Q: What does r²SCAN give for Ba7Sr16CdFe16N32 (P1, no. 1)?
A: The magnetization M is 0.00 μB/atom.

Task: estimate the r²SCAN result for FeRh3Al2 (P4/mmm, no. 123).
Answer: magnetization M 0.73 μB/atom

Task: estimate the r²SCAN result for Sm2CdPdO6 (P2_1/c, no. 14) (remark: 4f moments left out).
Answer: magnetization M 0.00 μB/atom

Q: What does r²SCAN+U give for Ca8Ni15O20(PO6)(O2)7 (Pm, no. 6) (remark: the magnetic order is undecided)?
A: The magnetization M is 0.00 μB/atom.

Task: estimate the r²SCAN result for TiMoB4 (Immm, no. 71).
Answer: magnetization M 0.00 μB/atom

Q: What does r²SCAN give for TmPd5Si (P4/mmm, no. 123) (remark: 4f moments left out)?
A: The magnetization M is 0.00 μB/atom.

Task: estimate the r²SCAN result for Co2Ge3 (C2/c, no. 15).
Answer: magnetization M 0.03 μB/atom

Q: What does r²SCAN give for Ba3CaRu2O9 (P63/mmc)?
A: The magnetization M is 0.00 μB/atom.

Q: What does GGA-PBEsol give for Ir2Co4PtGeSi4 (I4mm, no. 107)?
A: The magnetization M is 0.14 μB/atom.

Q: What does r²SCAN give for AgCu(SeO4)2 (P-1, no. 2)?
A: The magnetization M is 0.00 μB/atom.

Task: estimate the r²SCAN result for CaHf5Pd (P1, no. 1).
Answer: magnetization M 0.00 μB/atom

Task: estimate the r²SCAN result for ordered Zr0.2Ti0.8Mn (P4/mmm, no. 123).
Answer: magnetization M 0.73 μB/atom

Task: estimate the r²SCAN+U result for Hg2NiPoO6 (R-3).
Answer: magnetization M 0.00 μB/atom

Task: estimate the r²SCAN result for ScZr2Ni9 (R-3m, no. 166).
Answer: magnetization M 0.05 μB/atom

Task: estimate the r²SCAN+rVV10 result for La3GaSe2 (Immm, no. 71).
Answer: magnetization M 0.00 μB/atom

Task: estimate the r²SCAN+rVV10 result for Nb4W9Se26 (P-62c, no. 190).
Answer: magnetization M 0.00 μB/atom

Q: What does BLYP give for LiMnPO4 (Pnma) (remark: in its own antiferromagnetic order)?
A: The magnetization M is 0.00 μB/atom.

Task: estimate the r²SCAN result for KZr3O2N2 (R3m, no. 160).
Answer: magnetization M 0.00 μB/atom

Q: What does r²SCAN give for CoSbTe (Pmn2_1, no. 31)?
A: The magnetization M is 0.00 μB/atom.

Task: estimate the r²SCAN result for Mg8ZnN6 (Fmmm).
Answer: magnetization M 0.00 μB/atom

Task: estimate the r²SCAN result for Sc2V3Ge4 (Pnma, no. 62).
Answer: magnetization M 0.00 μB/atom

Q: What does r²SCAN+SOC give for Gd2B3C2 (Cmmm, no. 65) (-0.75% uniaxial strain parallel to [001])?
A: The magnetization M is 2.04 μB/atom.

Q: What does r²SCAN+rVV10 give for Ba3Pt4Sb4 (Immm, no. 71)?
A: The magnetization M is 0.00 μB/atom.

Q: What does r²SCAN give for MnCo5Ge3 (P6_3/mcm, no. 193)?
A: The magnetization M is 0.58 μB/atom.